DFT results

r²SCAN gives ferruccite (sodium tetrafluoroborate) [Cmcm] a highest polar longitudinal frequency of 1182 cm-1.
r²SCAN and HSE06 gives trigonal O6SrTeV [P-31c] a highest polar longitudinal frequency of 729 cm-1.
r²SCAN gives trigonal Al2Ge2O8Sr [P-3] a highest polar longitudinal frequency of 1148 cm-1.
r²SCAN and r²SCAN+rVV10 gives Al(OH)2Cl·2H2O [C2/c] a highest polar longitudinal frequency of 3758 cm-1.
r²SCAN predicts that cubic Ag3KS2 [Fd-3m] (remark: has imaginary modes) has a highest polar longitudinal frequency of 318 cm-1.
r²SCAN predicts that monoclinic phospham [P2/c] has a highest polar longitudinal frequency of 3495 cm-1.
r²SCAN gives Ba3GaO4F [I4/mcm] a highest polar longitudinal frequency of 645 cm-1.
r²SCAN and r²SCAN+rVV10 gives monoclinic GeIn2Li2Se6 [Cc] a highest polar longitudinal frequency of 331 cm-1.
r²SCAN gives monoclinic ClNbO8Pb2Se2 [P21] a highest polar longitudinal frequency of 922 cm-1.
r²SCAN and r²SCAN+rVV10 gives tetragonal AgAlIn4Te8 [P-42m] a highest polar longitudinal frequency of 317 cm-1.
r²SCAN+U and HSE06 predicts that CrGe2NaO6 pyroxene has a highest polar longitudinal frequency of 954 cm-1.
r²SCAN gives orthorhombic Cu2S2Sr [Pnma] a highest polar longitudinal frequency of 289 cm-1.
PBEsol+U predicts that monoclinic IrO4Sc [P21/c] has a highest polar longitudinal frequency of 707 cm-1.
r²SCAN gives triclinic BiCuO8W2 [P-1] a highest polar longitudinal frequency of 889 cm-1.
r²SCAN and r²SCAN+rVV10 predicts that rhombohedral Al6CaH12O28S4 [R-3m] has a highest polar longitudinal frequency of 3668 cm-1.
r²SCAN gives bixbyite-type promethium oxide a highest polar longitudinal frequency of 575 cm-1.
r²SCAN gives orthorhombic AsBePSi [I212121] a highest polar longitudinal frequency of 580 cm-1.
r²SCAN+U and HSE06 predicts that triclinic F2FeO8P2V [P-1] has a highest polar longitudinal frequency of 1241 cm-1.
r²SCAN predicts that orthorhombic BaO7Ti2Zn2 [Imm2] has a highest polar longitudinal frequency of 814 cm-1.
r²SCAN gives BaCa6O(PO4)4 [R-3m] a highest polar longitudinal frequency of 1137 cm-1.
r²SCAN and r²SCAN+rVV10 predicts that trigonal AlGeTe3 [P-31m] has a highest polar longitudinal frequency of 301 cm-1.
r²SCAN gives rhombohedral As6O24SrTi4 [R-3] a highest polar longitudinal frequency of 1031 cm-1.
r²SCAN predicts that trigonal S14Si2Y6Zn [P3] has a highest polar longitudinal frequency of 577 cm-1.
r²SCAN+U and HSE06 predicts that rhombohedral La3MoO6 [R-3] has a highest polar longitudinal frequency of 586 cm-1.